GGA-PBEsol gives MgWRh2 [P4/mmm] a unit cell volume (Z = 1) of 58.52 Å³ and a volume per atom of 14.63 Å³.
HSE predicts that InBi3Ta4O16 [P1] has a unit cell volume (24 atoms) of 315.9 Å³ and a volume per atom of 13.16 Å³.